Calculated properties

compound & symmetry & system & functional & remark & result \\
\hline
Sc$_{2}$YZn & Immm, No. 71 & - & r2SCAN & - & net spin moment 0.00 μB/atom \\
Sc8As3Se4S & R-3m & - & r2SCAN & - & real part ε$_{1}$ of the complex permittivity for 633 nm light 3.1; imaginary part of the relative permittivity at 633 nm 4.0 \\
Co4NiRh & P-1 & - & r2SCAN & - & magnetic polarization J 1.55 T; spin polarisation at the Fermi level -71 % \\
GaS$_{2}$ & P-1, No. 2 & - & r2SCAN+rVV10 shifted to the HSE06 gap & - & refractive index extrapolated to infinite wavelength 2.34; high-frequency dielectric constant 5.46; refractive index n (λ = 589 nm) 2.46; Δn(λ → ∞) 0.249; Δn at 589 nm 0.242; direct absorption onset at α = 1 μm⁻¹ 2.43 eV \\
Pu2H3Cl & P-3m1 & - & r2SCAN & - & reflectivity at 450 nm 22 %; reflectivity at 550 nm 31 %; reflectivity at 633 nm 33 %; reflectivity at 650 nm 32 % \\
HgP$_{2}$ & P6$_{3}$/mmc, No. 194 & electrons & r2SCAN + SOC & The undoped crystal's own electrons and holes change the coefficient by 10 μV/K or more up to 10¹⁹ per cm³ at 600 K and up to 10¹⁹ at 900 K, and the second set's often at heavier doping and lower temperature too. Those values hang on the gap, and on giving electrons and holes the same relaxation time. r2SCAN usually makes a gap too narrow. HSE06 gives these bands a gap of 0.27 eV & S at carrier concentration 1e+18 cm⁻³ and T = 300 K -512 μV/K; S at carrier concentration 1e+19 cm⁻³ and T = 300 K -317 μV/K; S at carrier concentration 1e+20 cm⁻³ and T = 300 K -144 μV/K; S at carrier concentration 1e+21 cm⁻³ and T = 300 K -40 μV/K \\
BaYAgS3 & P21/m & - & r2SCAN+rVV10 and r2SCAN & - & Fröhlich polaron constant α of conduction electrons 1.54; electron polaron stabilization energy 52 meV; electron-polaron mass m$_{pol}$ 0.67 mₑ; hole polaron coupling constant (Froehlich alpha) 2.44; binding energy of the hole polaron 83 meV; polaronic hole mass 2.0 mₑ \\
GeSbZr$_{2}$ & R-3m, No. 166 & - & r2SCAN & metallic, and in good metals electrons carry most of the heat & bulk/shear modulus ratio 1.87; longitudinal sound velocity 5.13 km/s; speed of sound (transverse waves) 2.87 km/s; Debye-averaged speed of sound 3.19 km/s; Debye temperature 336 K; theoretical minimum κ$_{L}$ 0.75 W/(m·K) \\
Hf3W3C4Si2 & P3m1 & neutral W-on-Hf antisite (site 2 of 3), 48-atom cell & r2SCAN & - & mean outward relaxation of the nearest neighbours around the defect -0.022 angstrom \\
reppiaite (H$_{4}$Mn$_{5}$O$_{12}$V$_{2}$) & - & - & HSE06 & - & calculated minimum direct energy gap 2.96 eV \\
As$_{4}$Ca$_{3}$In$_{2}$ & Pnnm, No. 58 & La$_{Ca}$ center, 4g site at (0.28, 0.2, 0) & HSE06 & - & E(+/0) - E$_{VBM}$ 0.88 eV; E$_{CBM}$ - E(+/0) 0.00 eV \\
MgPSe$_{3}$(0001) (R-3)/ZnSiO$_{3}$(100) (C2/c) interface & - & - & r2SCAN+rVV10 with HSE06 band edges & - & band offset VBM(MgPSe$_{3}$) − VBM(ZnSiO$_{3}$) 0.55 eV; band offset CBM(MgPSe$_{3}$) − CBM(ZnSiO$_{3}$) -2.00 eV \\
Gd$_{2}$O$_{2}$Se & P-3m1, No. 164 & T = 300 K & r2SCAN & - & lattice thermal conductivity along the a axis 15 W/(m·K); phonon thermal conductivity along b 15 W/(m·K); lattice thermal conductivity along the c axis 9.7 W/(m·K) \\
Se$_{6}$Ta$_{2}$Ti & C2/m, No. 12 & - & r2SCAN+rVV10 & - & DOS at the Fermi level (SOC included) 0.46 per eV per atom \\
AlNb & Fd-3m, No. 227 & - & PBEsol+DMFT & - & largest lasting magnetic moment of any d shell in the paramagnetic regime 0.136 μB; largest instantaneous d-shell moment m$_{inst}$ 1.712 μB; QP mass enhancement 1.115 \\
Al$_{8}$MgNi$_{6}$ & R-3, No. 148 & - & r2SCAN & - & absorptive part of the interband relative permittivity at 0.5 eV 29; absorptive part of the interband relative permittivity at 0.75 eV 25; absorptive part of the interband relative permittivity at 1 eV 14; absorptive part of the interband relative permittivity at 1.25 eV 17; absorptive part of the interband relative permittivity at 1.5 eV 13; absorptive part of the interband relative permittivity at 2 eV 11 \\
AgNi$_{2}$Sn & Ama2, No. 40 & (100)-oriented surface, 8.8 Å thick layer & r2SCAN+SOC & - & E$_{vac}$ − E$_{F}$ 4.65 eV \\
Rb2GeF6 & Immm & - & r2SCAN & - & elastic shear modulus 7 GPa; Young's modulus E 20 GPa \\
Ca2Cu2HfS5 & C2/m & - & r2SCAN & - & energy above the ground-state hull 18 meV/atom; energy of cohesion 4.89 eV atom⁻¹; density ρ 4.70 g/cm^3; formation energy with SOC -1.582 eV atom⁻¹ \\
BaF$_{6}$Pt & R-3m, No. 166 & - & HSE06 & - & high-frequency dielectric constant 2.58; index of refraction (n) 1.61; optical birefringence 0.072; sub-bandgap reflectance 0.054; electronic contribution to the polarizability 9.67 Å³ per formula unit \\
LiPdSnY & F-43m, No. 216 & - & HSE06 & - & calculated band gap 0.47 eV \\
Au$_{3}$Bi$_{2}$In$_{2}$ & C2/m, No. 12 & (110)-oriented surface, 12.2 Å thick layer & PBEsol & doubtful: the cells may differ in a second way, such as a distortion that only some of them made, so their differences needn't come from the stated change & E$_{vac}$ − E$_{F}$ 4.10 eV \\
IrCoAl2 & P4/mmm & +2% biaxial strain in the (001) plane & HSE06 & - & net spin moment 0.13 μB/atom \\
Ge$_{2}$Pt$_{7}$Sn & I4/mmm, No. 139 & - & r2SCAN & - & K$_{0}$ 209 GPa \\
La4Ti2W7O27 & P321 & - & r2SCAN & the magnetic order is undecided & maximum on-site magnetic moment 0.25 μB; magnetic polarization J 0.00 T; abs((N_↑ − N_↓)/(N_↑ + N_↓)) at E$_{F}$ 0.00 %; energetic preference for ferromagnetism over the lowest-lying alternative ordering -0.8 meV per magnetic atom \\
C$_{21}$H$_{30}$AgF$_{6}$Sb & R3, No. 146 & - & r2SCAN & - & r²SCAN bandgap excluding SOC 3.81 eV \\
AuPdV & C2/c, No. 15 & - & r2SCAN & - & formation energy from the elements -0.20 eV atom⁻¹ \\
VCo2Ni & R-3m & (10-11) surface, ending in 2 Co over VCo & r2SCAN & - & E$_{vac}$ − E$_{F}$ 4.68 eV \\
Al$_{3}$As$_{2}$InP$_{2}$ & R3m, No. 160 & - & PBEsol & - & lowest optical phonon frequency at Γ (imaginary shown as negative) 50.35 cm⁻¹; average high-frequency dielectric constant 9.556; direction-averaged n(0) 3.091; refractive index difference n$_{e}$ − n$_{o}$ 0.022 \\
CN$_{3}$Nb$_{2}$Ti$_{2}$ & P4/mmm, No. 123 & N$_{C}^{0}$ center, 32-site supercell, all Δμ = 0 relative to the elemental phases & PET-OMat-S (machine-learned potential) & - & E$_{f}$ -1.22 eV \\
Al2CrO5 & C2/c & - & r2SCAN + SOC & - & μ₀M_spin 0.32 T \\
BaClN$_{3}$ & P2$_{1}$/m, No. 11 & (010)-oriented surface, outermost layer BaClN3, subsurface BaClN3 & r2SCAN & - & outward shift δz of outer Ba atoms with respect to mid-slab -0.20 angstrom; outward shift δz of outer N atoms with respect to mid-slab -0.11 angstrom; outward shift δz of outer Cl atoms with respect to mid-slab 0.22 angstrom \\